Simulation summary

Compound, Symmetry, Case, Theory, Result, observed
Sr(NO3)2 (strontium nitrate), "Pa-3, cubic", -, r²SCAN, upper limit of the phonon spectrum 1480 1/cm; maximum longitudinal phonon frequency at the Gamma point 1480 1/cm; average phonon frequency 543 1/cm; first-moment Debye temperature 1041 K; largest phonon band gap 516 1/cm; ZPE 101.0 meV per atom, "Debye temperature 211 K (from elastic constants, NO3 counted as one unit)"
KLaRbTe4Y, "P2/m, monoclinic", -0.8% equibiaxial strain in (001), r²SCAN, volume per atom 38.3 Å³/atom, -